Calculated properties

r²SCAN run on tetragonal YAgS2 (No. 113) finished: static εr = 17
r²SCAN run on tetragonal DyBi2O4I (No. 123) finished: static εr = 25
r²SCAN and r²SCAN+rVV10 run on monoclinic Ba2Te3O8 (No. 15) finished: static εr = 7
r²SCAN and r²SCAN+rVV10 run on monoclinic SnTe2Se6 (No. 12) finished: static εr = 61
GGA-PBEsol run on orthorhombic Na3VS2Se2 (No. 35) finished: static εr = 3
r²SCAN and r²SCAN+rVV10 run on monoclinic tricalcium diphosphide (No. 12) finished: static εr = 16
r²SCAN+D3(BJ) run on rhombohedral CuAl4InO8 (No. 160) (remark: doubtful) finished: static εr = 9
GGA-PBEsol run on Ac2SeTeCl2 (P-3m1) (remark: doubtful) finished: static εr = 30
r²SCAN and r²SCAN+rVV10 run on monoclinic Ba2CaAs2 (No. 14) finished: static εr = 16
r²SCAN+U and HSE06 run on Ge2V2O7 (C2/c) finished: static εr = 8
GGA-PBEsol run on triclinic Sc4LaBi3O12 (No. 1) finished: static εr = 39